Calculated properties

| Formula | Space group | Functional | Result |
|---|---|---|---|
| triclinic Zn6S2TeSe3 | #1 | PBEsol | unit cell volume (12 atoms) 265.0 Å³ |
| triclinic AuN2Te | #2 | LDA | unit cell volume (8 atoms) 190.3 Å³ |
| orthorhombic TiCrSi4C6 | #25 | PBEsol | unit cell volume (Z = 1) 129.2 Å³ |
| monoclinic Hf4Ta2Nb2Si3Ge | #5 | HSE06 | conventional cell volume 428.6 Å³; number of atoms in the cell 24; volume per atom 17.86 Å³ |
| rhombohedral AgInSe2 | #166 | PBEsol | cell volume (hexagonal axes, 12 atoms) 260.2 Å³ |
| monoclinic RbVBr6 | #12 | N12 | cell volume (Z = 2) 577.0 Å³; volume per atom 36.06 Å³ |
| tetragonal Cr2Al | #139 | r2SCAN | unit cell volume 80.10 Å³; number of formula units Z 2 |
| orthorhombic Zr3ZnO | #63 | vdW-DF3-opt2 | unit cell volume (Z = 4) 333.8 Å³ |